{"compound": "Hg3BeSe4", "space_group": "I-42m", "method": "r2SCAN+rVV10 shifted to the HSE06 gap", "n(0)": 3.02, "ion-clamped dielectric constant": 9.10, "n at 589 nm": 3.19, "zero-frequency electronic birefringence Δn(0)": 0.084, "589 nm birefringence": 0.034, "optical absorption edge at 1 μm⁻¹ (direct transitions only) [eV]": 0.84}
{"compound": "Ba3 Mo1 N4", "space_group": "Pbca", "method": "r2SCAN shifted to the HSE06 gap", "n(0)": 2.34, "ion-clamped dielectric constant": 5.49, "n at 589 nm": 2.49, "zero-frequency electronic birefringence Δn(0)": 0.055, "589 nm birefringence": 0.067, "νd": 11}
{"compound": "Bi2 O4 Sr1", "space_group": "C2/m", "method": "r2SCAN+rVV10 shifted to the HSE06 gap", "n(0)": 2.16, "ion-clamped dielectric constant": 4.65, "n at 589 nm": 2.24, "zero-frequency electronic birefringence Δn(0)": 0.100, "589 nm birefringence": 0.124, "νd": 18}
{"compound": "Cu1 H3 Mg1", "space_group": "Ama2", "method": "r2SCAN shifted to the HSE06 gap", "n(0)": 2.25, "ion-clamped dielectric constant": 5.08, "n at 589 nm": 2.39, "zero-frequency electronic birefringence Δn(0)": 0.171, "589 nm birefringence": 0.225, "optical absorption edge at 1 μm⁻¹ (direct transitions only) [eV]": 3.52}
{"compound": "Ca3 I8 V1", "space_group": "R-3m", "method": "r2SCAN+U+rVV10 shifted to the HSE06 gap", "n(0)": 1.95, "ion-clamped dielectric constant": 3.81, "n at 589 nm": 2.00, "zero-frequency electronic birefringence Δn(0)": 0.028, "589 nm birefringence": 0.032, "νd": 26}
{"compound": "Ir1 O6 Sr3 Y1", "space_group": "R-3c", "method": "r2SCAN shifted to the HSE06 gap", "n(0)": 2.07, "ion-clamped dielectric constant": 4.28, "n at 589 nm": 2.13, "zero-frequency electronic birefringence Δn(0)": 0.134, "589 nm birefringence": 0.155, "νd": 26}
{"compound": "Cu2CdO3", "space_group": "Pmmn", "method": "r2SCAN shifted to the HSE06 gap", "n(0)": 2.50, "ion-clamped dielectric constant": 6.26, "n at 589 nm": 2.80, "zero-frequency electronic birefringence Δn(0)": 1.004, "589 nm birefringence": 1.512, "optical absorption edge at 1 μm⁻¹ (direct transitions only) [eV]": 2.98}
{"compound": "B1 Cl3 Cs1", "space_group": "Pnnm", "method": "r2SCAN+rVV10 shifted to the HSE06 gap", "n(0)": 1.70, "ion-clamped dielectric constant": 2.90, "n at 589 nm": 1.72, "zero-frequency electronic birefringence Δn(0)": 0.048, "589 nm birefringence": 0.052, "νd": 51}
{"compound": "Fe2PdBr8", "space_group": "C2/m", "method": "r2SCAN+U+rVV10 shifted to the HSE06 gap", "n(0)": 2.11, "ion-clamped dielectric constant": 4.45, "n at 589 nm": 2.31, "zero-frequency electronic birefringence Δn(0)": 0.212, "589 nm birefringence": 0.294, "optical absorption edge at 1 μm⁻¹ (direct transitions only) [eV]": 2.50}
{"compound": "Cs3 Nd1 Sm2 Te6", "space_group": "C2/m", "method": "r2SCAN+rVV10 shifted to the HSE06 gap", "n(0)": 2.48, "ion-clamped dielectric constant": 6.15, "n at 589 nm": 2.81, "zero-frequency electronic birefringence Δn(0)": 0.129, "589 nm birefringence": 0.253, "optical absorption edge at 1 μm⁻¹ (direct transitions only) [eV]": 2.63}
{"compound": "C20H17O2P", "space_group": "Cc", "method": "r2SCAN+rVV10 shifted to the HSE06 gap", "n(0)": 1.77, "ion-clamped dielectric constant": 3.12, "n at 589 nm": 1.81, "zero-frequency electronic birefringence Δn(0)": 0.145, "589 nm birefringence": 0.163, "νd": 24}
{"compound": "ludwigite-type Ni2AlO2(BO3)", "method": "r2SCAN+U shifted to the HSE06 gap", "n(0)": 1.85, "ion-clamped dielectric constant": 3.42, "n at 589 nm": 1.87, "zero-frequency electronic birefringence Δn(0)": 0.089, "589 nm birefringence": 0.098, "νd": 49}